Crystal	Symmetry	System	Functional	Remark	Result	experimental value
Ca5Pt2Ag	#140	-	r2SCAN	-	ε_2^inter(3 eV) 5.3; ε_2^inter(5 eV) 3.6	-
MoCu3RuNi3	#38	-	PBEsol	-	total magnetic moment per atom 0.13 μB/atom	-
BaAg2BiSb	#129	-	r2SCAN+rVV10	-	Ba 5p orbital occupancy per atom 6.0; mean energy of the filled barium 5p states measured from the Fermi level -13.85 eV; Ag 4d orbital occupancy per atom 9.8; mean energy of the filled silver 4d states measured from the Fermi level -4.88 eV; Bi 6s orbital occupancy per atom 1.9; mean energy of the filled bismuth 6s states measured from the Fermi level -10.95 eV	-
Ti4Cr2InSn(113)	#115	-	r2SCAN	-	electron work function 4.01 eV	-
thortveitite-type Sc2Ge2O7	C2/m	-	PBEsol	-	G_H 55.30 GPa; aggregate Young's modulus Y (VRH) 147.7 GPa; polycrystalline Poisson's ratio ν (Hill average) 0.335; speed of sound (longitudinal, polycrystalline) 7.278 km s⁻¹; transverse acoustic velocity v_T in polycrystalline form 3.624 km s⁻¹	-
Zr2NbGe	P4/mmm	-	r2SCAN	-	wavelength of the reflectance dip 600 nm; reflectivity at the dip 53 %	-
AcIrH4	#15	-	r2SCAN	-	band gap pressure coefficient 14.3 meV/GPa; theoretical band-gap deformation potential dE_g/d ln V -1.04 eV; theoretical volume deformation potential of the minimum direct band gap -0.90 eV; modulus of hydrostatic compression 72.5 GPa	-
LaOSe	Cmce	at 300 K	r2SCAN	-	lattice thermal conductivity along the a axis 1.7 W/(m·K); phonon thermal conductivity along b 3.5 W/(m·K); LTC along the c-axis 3.4 W/(m·K)	-
NH6AsO4	#122	-	PBEsol	-	heat of formation -0.98 eV per atom	formation enthalpy -1059.8 kJ/mol (single crystal, 298.15 K)
WTeO6	#148	conduction electrons	r2SCAN + spin-orbit coupling	-	Seebeck coefficient at 900 K and a carrier concentration of 1e+18 cm⁻³ -677 μV K⁻¹; Seebeck coefficient at 900 K and a carrier concentration of 1e+19 cm⁻³ -479 μV K⁻¹; Seebeck coefficient at 900 K and a carrier concentration of 1e+20 cm⁻³ -284 μV K⁻¹; Seebeck coefficient at 900 K and a carrier concentration of 1e+21 cm⁻³ -115 μV K⁻¹	-
LaRhSi3	#107	neutral La vacancy (V_La), 25-atom simulation cell, with respect to the elemental phases	SevenNet-l3i5 (machine-learned potential)	-	E_f 3.69 eV	-
ThOSe	#129	native Th interstitial (Th_i)	r2SCAN with HSE06 band edges	further charges may be stable	transition level ε(4+/3+) measured from the VBM 1.18 eV; transition level ε(4+/3+) measured down from the CBM 0.43 eV; transition level ε(3+/2+) measured from the VBM 1.44 eV	-